With isotropic Eliashberg theory in r2SCAN, we obtain for ZrSc₃N₃ in C2/m (spin-orbit: if heavy) an isotropic Eliashberg Tc (r2SCAN, SOC-corrected where applicable) of 0.2 K. With r²SCAN, we obtain for PtIrWNb in Pmmm a mean Bader charge on niobium atoms of 1.33 e, a mean Bader charge on tungsten atoms of 0.70 e, a mean Bader charge on iridium atoms of -0.96 e and a mean Bader charge on platinum atoms of -1.07 e. Calculations on MgMnPa2O8 in C2 with r²SCAN yield a ⟨μ_spin(Mn)⟩ including induced moments of 3 Bohr magnetons. Calculations on RhFe₂Ti in F-43m with r²SCAN yield a Drude plasma frequency of 3.25 eV, a vF,rms of 3.83 ×10⁵ m/s, an interconnect figure of merit ρλ of 19.8 ×10⁻¹⁶ Ω m² and a transport spin polarisation of 55 %. With r²SCAN, we obtain for NbLi₄KO₅ in P-1 an energy above the convex hull of 0.0 meV/atom, a cohesion energy of 4.95 eV/atom and a crystallographic density Dx of 3.34 g/cc. With r²SCAN, we obtain for GaCo₅Sc₁₂ in Immm a number of 3d electrons per scandium atom in filled states of 1.9, an EF-referenced center of mass of the occupied Sc 3d partial DOS of -1.42 eV, a number of 3d electrons per cobalt atom in filled states of 8.0, an EF-referenced center of mass of the occupied Co 3d partial DOS of -1.80 eV, a number of 4s electrons per gallium atom in filled states of 1.3 and an EF-referenced center of mass of the occupied Ga 4s partial DOS of -6.22 eV. Calculations on TiCs₂F₇ in C2/c with r²SCAN yield a hole effective mass along the b axis of 5.3 m_0. With r²SCAN, we obtain for the (101) surface of Co4Si in I4/m (ending in Co over Co, Co and Si and, on the other side, ending in Co over Si) an average surface energy of 2.42 J/m² and a directionally averaged mean tensile surface stress f of 1.8 N/m. Calculations on CaCu6Ga6 in Immm with r²SCAN yield a theoretical band-gap energy of 0.00 eV. With r²SCAN, we obtain for PdLa₆Ge₂ in P-62m a mean Bader charge on lanthanum atoms of 0.96 e, a mean Bader charge on palladium atoms of -1.96 e and a mean Bader charge on germanium atoms of -1.89 e. Calculations on Mn2RuRh9 in P4/mmm with r²SCAN yield a net magnetic moment μ of 0.00 Bohr magnetons per atom. Calculations on Sn₈In₂Ba in C2/m with r²SCAN yield an average Bader volume per Ba atom of 31.6 Å^3, an average Bader volume per In atom of 27.3 Å^3 and an average Bader volume per Sn atom of 31.1 Å^3. Calculations on NpMnLiO₆ in P4₂nm with r2SCAN shifted to the HSE06 gap yield a theoretical absorption onset energy minus bandgap of 0.26 eV, an absorption threshold for vertical transitions at α = 10 μm⁻¹ of 3.20 eV, a 589 nm absorption coefficient due to k-conserving transitions of 0.00 per μm and a photovoltaic efficiency limit of a 0.5 μm film from direct optical transitions of 8.5 %. Calculations on SnK₂SbH in P2₁/m with r2SCAN+rVV10 yield a mean Bader charge on potassium atoms of 0.77 e, a mean Bader charge on tin atoms of 0.05 e, a mean Bader charge on antimony atoms of -1.07 e and a mean Bader charge on hydrogen atoms of -0.52 e. Calculations on Ge₂SeS in Pmc2₁ (temperature: 900, bands: hse06, carriers: electrons, doping: 19) with strained cells' levels (r2SCAN, without spin-orbit coupling) yield a CBM deformation potential E_def of 3.7 eV. Calculations on NaLi2Sn in Fm-3m with r²SCAN yield a shear modulus G of 17 GPa and a Young's modulus E of 43 GPa. Calculations on Al₂BaGe in Pm with r²SCAN yield a crystallographic density Dx of 4.39 g/cc, a formation energy with respect to competing phases of 48 meV/atom, a cohesion energy of 3.68 eV/atom and a DOS(EF) of 0.24 per eV per atom. With r²SCAN, we obtain for Zn₃Ni₄V in P4/mmm a Drude plasma frequency of 4.94 eV, a vF,rms of 4.60 ×10⁵ m/s, an interconnect figure of merit ρλ of 10.2 ×10⁻¹⁶ Ω m², a smallest intraband plasma frequency of 4.79 eV, a plasma frequency along the direction where it is highest of 5.24 eV and a ρλ product along the best axis of 10.1 ×10⁻¹⁶ Ω m². Calculations on RhPtCu in P3m1 with r²SCAN yield a formation energy from the elements of -0.05 eV/atom. Calculations on TeSe in P1 with r2SCAN+rVV10 yield a mean onsite force constant of the tellurium atoms of 84 N/m and a mean onsite force constant of the selenium atoms of 84 N/m. Calculations on Pt₂K₄Te₃Se in Cm (-0.8% (100) biaxial strain) with r²SCAN yield a cell volume per atom of 31.0 Å3/atom. With r²SCAN, we obtain for NbTaMgBa₃O₉ in P3m1 (remark: signs depend on the cell's orientation) an ionic contribution to the clamped EO tensor element r51 of 1.75 pm/V, an ionic contribution to the clamped EO tensor element r22 of 1.10 pm/V, an ionic contribution to the clamped EO tensor element r13 of 0.74 pm/V and an ionic contribution to the clamped EO tensor element r33 of 0.71 pm/V. Calculations on FeCoSr₄O₈ in Cmmm with r2SCAN+U yield a B/G ratio of 1.73, a longitudinal speed of sound of 6.33 km/s, a shear wave velocity of 3.62 km/s, a Debye-averaged speed of sound of 4.02 km/s, a θD of 507 K and a κL,min of 1.4 W/(m K). With r²SCAN, we obtain for Sr₂TiO₉P₂ in Cc a bulk modulus of 106 GPa.